Crystal  Symmetry  Theory  Result
RaCoIO6  P312, trigonal  r2SCAN meta-GGA  volume of the conventional unit cell (Z = 1) 133.8 Å³
RuIrSn6  P-1, triclinic  r2SCAN meta-GGA  volume of the conventional unit cell 1802 Å³; number of formula units Z 10
BaPbHf2O6  P4/mmm, tetragonal  DFT (PBEsol)  volume of the conventional unit cell 142.6 Å³; number of atoms in the cell 10; volume per atom 14.26 Å³
Li3BiO4  P42/mnm  r2SCAN meta-GGA  volume of the conventional unit cell (32 atoms) 321.3 Å³
Cu2In2SSe3  C2, monoclinic  PET-MAD-S 1.6 (machine-learned potential)  volume of the conventional unit cell 378.9 Å³; number of atoms in the cell 16
GaB3N4  P-43m  r2SCAN meta-GGA  volume of the conventional unit cell (Z = 1) 57.45 Å³; volume per atom 7.181 Å³
GeSiO4  C2221, orthorhombic  DFT-LDA  volume of the conventional unit cell 326.3 Å³; number of formula units Z 4
SrCaS4  P4/nbm, tetragonal  r2SCAN meta-GGA  volume of the conventional unit cell 269.9 Å³; number of formula units Z 2
Rb3AuCl2  Immm, orthorhombic  vdW-DF2  volume of the conventional unit cell 475.0 Å³; number of atoms in the cell 12
VRuRhAl  F-43m, cubic  r2SCAN meta-GGA  volume of the conventional unit cell 214.1 Å³; number of atoms in the cell 16
Ba2UCrO6  Fm-3m  DFT (PBEsol)  volume of the conventional unit cell (Z = 4) 559.5 Å³
Sn3Si5  R3, rhombohedral  SevenNet-0 (machine-learned potential)  volume of the conventional unit cell (hexagonal axes, 24 atoms) 562.4 Å³